## TaV2Sn in P4/mmm
DFT (r2SCAN) results
largest local spin moment inside an integration sphere: 1.67 μ_B

## monoclinic Fe₂V₂O₇ in C2/m
r²SCAN+U results
largest local spin moment inside an integration sphere: 3.45 μ_B